DFT results

When SrScGa in #129 is calculated with PET-OMAD-S (machine-learned potential), the cell volume (6 atoms) is 165.6 Å³. When Hg₂HfCl₆ in #82 is calculated with r²SCAN+rVV10, the cell volume (Z = 2) is 566.5 Å³. When In₂AlSb₂As in #156 is calculated with PBEsol, the cell volume is 182.2 Å³ and the number of atoms in the cell is 6. When cesium lead trichloride (CsPbCl₃) in #62 is calculated with PBEsol, the cell volume is 649.1 Å³ and the number of formula units Z is 4. When OsRhGeP₇ in #1 is calculated with r²SCAN, the cell volume (10 atoms) is 159.7 Å³ and the volume per atom is 15.97 Å³. When TaHfSe₄ in #187 is calculated with rev-vdW-DF2, the cell volume (Z = 1) is 139.1 Å³. We ran SevenNet-l3i5 (machine-learned potential) on NiPdGe2 in Pmn21 and found that its cell volume (Z = 2) is 120.9 Å³ and its volume per atom is 15.12 Å³. When Ni₂PtCu₄Al₃ in #156 is calculated with r²SCAN, the cell volume is 138.4 Å³ and the number of atoms in the cell is 10. We ran PBE+U on Ag₂MnCr₃O₈ in #160 and found that its cell volume (hexagonal axes) is 506.1 Å³, its number of atoms in the cell is 42 and its volume per atom is 12.05 Å³. We ran PBEsol on In₂Al₃N₃P₂ in #160 and found that its cell volume (hexagonal axes, 30 atoms) is 475.4 Å³. We ran RPBE on α-dimanganese trioxide in #61 and found that its cell volume is 876.8 Å³ and its number of atoms in the cell is 80. We ran r²SCAN+D3(BJ) on bismuth selenide bromide (BiSeBr) in #11 and found that its cell volume (6 atoms) is 194.4 Å³. We ran optPBE-vdW on Ga₅PAs₂Sb₂ in #44 and found that its cell volume is 517.7 Å³, its number of formula units Z is 2 and its volume per atom is 25.89 Å³. When Pd8Ta3Si in P-6m2 is calculated with PBEsol, the cell volume (12 atoms) is 182.7 Å³. We ran r²SCAN+rVV10 on Sc₃CoGa₃Ge₂ in #189 and found that its cell volume (9 atoms) is 148.4 Å³ and its volume per atom is 16.49 Å³. When Cs16Hg7ZnI8Br24 in Cm is calculated with HSEsol, the cell volume is 4750 Å³ and the number of formula units Z is 2. We ran r²SCAN on In₂AlGa₃As₄Sb₂ in #8 and found that its cell volume is 643.4 Å³, its number of atoms in the cell is 24 and its volume per atom is 26.81 Å³. When RuPt₃ in #47 is calculated with PET-OMAD-S (machine-learned potential), the cell volume is 58.22 Å³, the number of formula units Z is 1 and the volume per atom is 14.55 Å³. When wurtzite mercuric telluride in #186 is calculated with PET-MAD-S 1.6+D3(BJ) (machine-learned potential), the cell volume (Z = 2) is 139.7 Å³. We ran r²SCAN on Na₃AuSe₂ in #167 and found that its cell volume (hexagonal axes) is 928.3 Å³ and its number of formula units Z is 6. We ran r²SCAN+U on Sr₄U₂O₉ in #14 and found that its cell volume (Z = 4) is 962.4 Å³. When CaPtGe in #198 is calculated with r²SCAN, the cell volume (Z = 4) is 269.4 Å³. When Zn₂HgS₂Te in #119 is calculated with Stillinger-Weber (force field), the cell volume is 293.9 Å³ and the number of atoms in the cell is 12. When MgAg₆Zn₆ in #71 is calculated with r²SCAN, the cell volume (26 atoms) is 420.7 Å³ and the volume per atom is 16.18 Å³.